Formula, Space group, Functional, Result
Ta3Pt, "Pm-3n, No. 223", r2SCAN, unit cell volume (8 atoms) 138.1 Å³
Al8C3N4, "R3m, No. 160", r2SCAN, "unit cell volume (hexagonal axes, Z = 3) 492.7 Å³"
Nb5Ir, Cmmm, r2SCAN, unit cell volume 206.7 Å³; number of atoms in the cell 12
LuRhCd4, F-43m, r2SCAN, unit-cell volume 475.0 Å³; number of atoms in the cell 24
MgTiO3, "P4mm, No. 99", PBE+D3(BJ), cell volume (5 atoms) 62.31 Å³; volume per atom 12.46 Å³
Mn2ZnB2, "Cmmm, No. 65", r2SCAN, cell volume V 99.20 Å³; number of formula units Z 2; volume per atom 9.920 Å³
Ca4Be3(SeO4)F12, "P-4m2, No. 115", r2SCAN+rVV10, volume of the unit cell (Z = 1) 295.2 Å³
Ta5Pd, Cmmm, HSE06, unit cell volume (Z = 2) 209.1 Å³; volume per atom 17.43 Å³
CaH, P4/nmm, r2SCAN+rVV10, volume of the conventional unit cell (Z = 2) 83.16 Å³
PbZn4Se5, "I4/mmm, No. 139", optPBE-vdW, cell volume V (Z = 2) 446.3 Å³
Pb3ZrNb2O9, "P4mm, No. 99", PBEsol, cell volume 204.5 Å³; number of formula units Z 1
Zn2Hg2SSeTe2, "Fmm2, No. 42", AM05, unit cell volume 883.4 Å³; number of formula units Z 4
TbN, "Fm-3m, No. 225", PBEsol, unit-cell volume 117.0 Å³; number of formula units Z 4
Mg3Pd4Bi, "Im-3m, No. 229", r2SCAN+rVV10, unit cell volume (16 atoms) 269.0 Å³
SnGeSi6O16, "Fmmm, No. 69", AM05, conventional cell volume 829.2 Å³; number of atoms in the cell 96
Ti4InC2S, P-6m2, MS0, unit cell volume 109.9 Å³; number of atoms in the cell 8; volume per atom 13.73 Å³
Zn2(NH3)H(BH4)2(NH2), "Cm, No. 8", PBE, volume of the conventional unit cell 414.8 Å³; number of atoms in the cell 40
InAlTe3, "Cc, No. 9", r2SCAN, cell volume V (20 atoms) 698.8 Å³
CaHfIr, "P4/nmm, No. 129", r2SCAN, conventional cell volume 146.5 Å³; number of atoms in the cell 6
ZnHg6Te7, "R3m, No. 160", r2SCAN, "cell volume (hexagonal axes, 42 atoms) 1449 Å³"
LuCuSn, "P6_3mc, No. 186", PBE, unit cell volume 125.1 Å³; number of atoms in the cell 6
ZnGa2AsP2H3Se, "Pm, No. 6", HSE06, cell volume (Z = 1) 187.8 Å³; volume per atom 18.78 Å³
PbSnS2, "R-3m, No. 166", MACE-MPA-0 (machine-learned potential), unit cell volume (hexagonal axes) 314.1 Å³; number of atoms in the cell 12; volume per atom 26.18 Å³
SnGe, "P-6m2, No. 187", LDA, conventional cell volume 110.5 Å³; number of formula units Z 2